Q: What does GGA-PBEsol give for WTe2 (R-3m) (compare: structure)?
A: The band gap in PBEsol is 0.88 eV.
Experimentally, WTe2 (1T') has a band gap of 0.06 eV (monolayer, film, epitaxial, approximate, spin-orbit gap, STS and ARPES).

Q: What does GGA-PBEsol give for Hf$_7$O$_8$N$_4$ (P1) (compare: mixture)?
A: The band gap in PBEsol is 3.21 eV.

Q: What does GGA-PBEsol give for CaSn3 (Pm-3m) (compare: mixture)?
A: The band gap in PBEsol is 0.00 eV.